DFT results

r²SCAN+rVV10 predicts that YbSnI4 (ytterbium tin iodide) (P2/m) has an atomic volume of 40.0 A^3/atom.

HSE predicts that Ga on Al's site next to interstitial Cu in alpha-Al2O3 (R-3c) (remark: shallow levels aren't counted) has a highest stable charge state q_max of 3 e.

r²SCAN+rVV10 gives GeTeSe (P1) an elastic stiffness constant C11 of 91.7 GPa, an elastic stiffness constant C12 of 12.5 GPa, an elastic stiffness constant C13 of 9.1 GPa, an elastic stiffness constant C22 of 68.9 GPa, an elastic stiffness constant C23 of 6.4 GPa and an elastic stiffness constant C33 of 19.7 GPa.

r²SCAN with HSE06 band edges gives the Cl_O defect in K2Ge(IO3)6 (R-3) (crystallographic site 18f, atomic coordinates (0.05, 0.57, 0.36)) (remark: further charges may be stable) a zero-phonon line (ZPL) for hole capture at q = -1 of 2.86 eV, a relaxation energy for hole capture in charge state -1 of 1.03 eV, a mean energy of the phonons coupled to hole capture by a centre of charge -1 of 42 meV, a S (Huang–Rhys, lower bound) for h⁺ capture at q = -1 of 24.5, a classical barrier for nonradiative hole capture in charge state -1 of 0.81 eV and an Eem (radiative h⁺ capture, initial charge -1) of 1.83 eV.

optB86b-vdW predicts that Sc3GeSe2 (Immm) has an electronic DOS in a window of about ±0.2 eV centered on the Fermi energy of 0.335 states/eV per atom.

r²SCAN+rVV10 gives F-43m AlAs(110) on C2/c Ta2O5(100) a separation work of 0.71 J/m2, a shortest interatomic distance across the interface of 1.75 Å and an interfacial dipole of 0.26 eV.

r²SCAN+rVV10 with HSE06 band edges gives 1L-ZrNI/1L-GeH (remark: this method failed a lab check: barrier for holes) a valence-band edge of the bottom layer above that of the top layer of 0.262 eV.

r²SCAN predicts that the V-Pd compound VPd2 (Immm) (temperature: 600 K) (remark: metallic, and in good metals electrons carry most of the heat; by r2SCAN, their part is 45 W/(m K) at 300 K; the lattice part leaves out scattering by electrons, so may be too high) has a phononic part of the thermal conductivity of 4.7 W/m·K, a lattice thermal conductivity κl in the absence of isotopic disorder of 4.8 W/m·K, a κ_lat (grain size 100 nm) of 4.0 W/m·K, a thermal diffusivity α (lattice only) of 1.7 mm²/s, a CV/V of 2.83 MJ/(m³ K) and a specific-heat-weighted anharmonic phonon linewidth in percent of frequency of 2.1.

r²SCAN+rVV10 gives La3FeSb (Pm-3m) a per-atom electron population of the occupied La(5d) states of 2.3, a La 5d-band center vs. EF (occupied states) of -2.25 eV, a per-atom electron population of the occupied La(4f) states of 0.2, a La 4f-band center vs. EF (occupied states) of -1.57 eV, a per-atom electron population of the occupied Fe(3d) states of 7.0 and a Fe 3d-band center vs. EF (occupied states) of -2.03 eV.

r²SCAN gives Hf6RhSb2 (hafnium rhodium antimonide) (P-62m) a first-neighbor distance r(Hf–Rh) of 2.64 Å and a first-neighbor distance r(Hf–Sb) of 2.98 Å.

HSE predicts that the Ge_i defect in chalcopyrite magnesium germanium arsenide (remark: further charges may be stable) has a zero-phonon line (ZPL) for hole capture at q = +1 of 0.87 eV, a relaxation energy for hole capture in charge state +1 of 0.30 eV, a mean energy of the phonons coupled to hole capture by a centre of charge +1 of 18 meV, a S (Huang–Rhys, lower bound) for h⁺ capture at q = +1 of 17.0, a classical barrier for nonradiative hole capture in charge state +1 of 0.26 eV and an Eem (radiative h⁺ capture, initial charge +1) of 0.57 eV.

r²SCAN gives Li2CaCeS4 (lithium calcium cerium sulfide) (P2/m) an average Bader charge of Li of 0.91 e, an average Bader charge of Ca of 1.50 e, an average Bader charge of Ce of 1.96 e and an average Bader charge of S of -1.32 e.

r²SCAN predicts that Cu2AuSi (copper gold silicide) (Pmm2) has a Fermi-level DOS projected onto Cu 3d orbitals (per eV per Cu atom) of 0.10, a Fermi-level DOS projected onto Au 5d orbitals (per eV per Au atom) of 0.091 and a Fermi-level DOS projected onto Si 3p orbitals (per eV per Si atom) of 0.38.

HSE gives K4PuO6 (potassium plutonium oxide) (R-3c) a computed minimum direct band gap of 2.33 eV.

r²SCAN shifted to the HSE06 gap + spin-orbit coupling predicts that XeF2 (I4/mmm) has a refractive index n (λ → ∞) of 1.71, a clamped-ion dielectric permittivity ε(∞) of 2.94, a 589 nm refractive index of 1.75, an optical anisotropy Δn in the long-wavelength limit of 0.595, a birefringence at 589 nm of 0.645 and an Abbe number Vd of 32.

GGA-PBEsol gives Ba2CuS3 (barium copper sulfide) (Immm) (remark: without LO-TO splitting) a highest optical phonon frequency at Γ of 312 cm^-1.

r²SCAN+D3(BJ)-ATM gives CaInAsO (P6_3mc) a total (electronic + ionic) dielectric constant of 14.5.

r²SCAN gives ordered Hf0.5Ti0.5Ir (P4/mmm) (1/1 SL) a mass per unit volume of 15.77 g/cm3, a ⟨dNN⟩ of 2.774 Å, a lattice parameter a of 4.239 Å, a c lattice constant of 3.579 Å, a mean separation ⟨d⟩ between hafnium and its 12 closest neighbors of 2.849 Å and a mean separation ⟨d⟩ between titanium and its 12 closest neighbors of 2.849 Å.

r²SCAN+rVV10 predicts that Cu2SiSe3 (Imm2) has a net spin moment of 0.00 μ_B/atom.

r²SCAN predicts that the Mg-Ag-Au compound Mg2AgAu2 (C2/m) has a Fermi-level DOS projected onto Ag 4d orbitals (per eV per Ag atom) of 0.026 and a Fermi-level DOS projected onto Au 5d orbitals (per eV per Au atom) of 0.049.

r²SCAN predicts that BaBi2 (P21/m) has a lattice parameter a of 5.305 Å, a b lattice parameter of 4.621 Å, a c lattice constant of 9.650 Å, a mass per unit volume of 7.985 g/cm3, a ⟨dNN⟩ of 3.274 Å and a lattice angle β of the conventional cell of 102.5 deg.

r²SCAN+rVV10 gives C2H6O6Zn (P21/c) a mean Zn Bader volume of 8.8 Å3, a mean H Bader volume of 3.0 Å3, a mean C Bader volume of 6.2 Å3 and a mean O Bader volume of 16.2 Å3.

r²SCAN gives the La-Y-Rh-Zn compound LaYRhZn (F-43m) an E_form of -0.52 eV per atom.

r²SCAN+U gives MnP2O6 (C2/c) (at 600 K) a heat-carrier mean free path (median) of 2.0 nm, a median phonon group velocity (heat-carrying modes) of 2.9 km/s and a median τph (heat carriers) of 0.61 ps.